[r²SCAN] LaCrN3 (lanthanum chromium nitride) (space group C2/c): unit-cell volume = 593.6 Å³, number of formula units Z = 8
[r²SCAN+rVV10] Cs2Sc9Te12 (cesium scandium telluride) (space group P-31m): unit-cell volume = 725.2 Å³, number of atoms in the cell = 23
[PBE] ScVSi (scandium vanadium silicide) (space group Pnma): unit-cell volume = 198.4 Å³, number of atoms in the cell = 12, volume per atom = 16.53 Å³
[r²SCAN] Mo-Ga compound Mo2Ga5 (space group P4/mbm): unit-cell volume (14 atoms) = 221.9 Å³, volume per atom = 15.85 Å³